DFT results

When VWO₅ (#8) is calculated with GGA-PBEsol, the unit-cell volume (14 atoms) is 176.6 Å³. When ordered OsGe₀.₂₅Si₀.₇₅ (#146) is calculated with GGA-PBEsol, the unit cell volume (hexagonal axes) is 327.5 Å³ and the number of atoms in the cell is 24. We ran PET-OMAD-S (machine-learned potential) on fergusonite YNbO4 (C2/c) and found that its cell volume V is 290.0 Å³ and its number of atoms in the cell is 24. When D019 Mg₃Cd is calculated with BEEF-vdW, the unit cell volume is 178.9 Å³ and the number of formula units Z is 2. We ran r²SCAN on Gd₅Pd₂Sb (#140) and found that its unit cell volume (32 atoms) is 848.0 Å³ and its volume per atom is 26.50 Å³. We ran TPSS on PtB (I4/mmm) and found that its unit cell volume (Z = 4) is 110.2 Å³. When Li₃Zn (#139) is calculated with optB88-vdW, the unit cell volume is 124.7 Å³ and the number of atoms in the cell is 8. We ran HSE12s on BaPdCuGa (#160) and found that its cell volume V (hexagonal axes) is 286.5 Å³ and its number of atoms in the cell is 12. We ran MACE-MPA-0 (machine-learned potential) on Sc₄PtNi₂Al (#166) and found that its unit cell volume (hexagonal axes) is 418.1 Å³ and its number of atoms in the cell is 24. When indium monoselenide (#58) is calculated with DFT-LDA (remark: doubtful: it relaxed to a cell whose proportions differ from the given one's by over 8%), the conventional cell volume (8 atoms) is 196.8 Å³. We ran GGA-PBEsol on Ca₂FeCuO₄ (#65) and found that its volume of the conventional unit cell (Z = 2) is 185.8 Å³. We ran GGA-PBEsol on InFe₅S₈ (#12) and found that its unit cell volume is 410.9 Å³, its number of atoms in the cell is 28 and its volume per atom is 14.68 Å³. When LaBiAl₂O₆ (#125) is calculated with vdW-DF-cx, the unit cell volume is 217.7 Å³ and the number of formula units Z is 2. When NiRu2Os7Cu6Zn2H2 (P3m1) is calculated with r²SCAN, the volume of the conventional unit cell (20 atoms) is 242.2 Å³. We ran PET-MAD-S 1.6 (machine-learned potential) on ordered Ge₀.₅Sn₀.₅S₀.₅Se₀.₅ (#123) and found that its conventional cell volume (4 atoms) is 94.84 Å³. We ran r²SCANh on BaNd2ZnS5 (I4/mcm) and found that its unit cell volume (Z = 4) is 848.2 Å³.